DFT results

r²SCAN predicts that YTa7O19 (P-6c2) has a unit cell volume of 664.7 Å³ and a number of atoms in the cell of 54. PBEsol gives ordered Ba0.5Ca0.5AgSn (Imm2) a unit cell volume (12 atoms) of 316.5 Å³. PBEsol predicts that GaAl5P4Sb2 (Cm) has a unit cell volume (24 atoms) of 549.9 Å³. r²SCAN gives Ti2ZrZn (P4mm) a unit cell volume (Z = 1) of 71.52 Å³. optB88-vdW gives Ge3SSeTe (Cm) a cell volume V (Z = 2) of 307.4 Å³. PBEsol predicts that BaZn2GaSn (I4mm) has a cell volume of 229.6 Å³, a number of atoms in the cell of 10 and a volume per atom of 22.96 Å³. MACE-MPA-0 (machine-learned potential) predicts that Sr3Ta2TiO9 (P-3m1) has a unit cell volume of 196.2 Å³ and a number of formula units Z of 1. PET-OMat-S (machine-learned potential) gives Ag2AlGaTe4 (Pc) a unit-cell volume of 505.3 Å³ and a number of formula units Z of 2.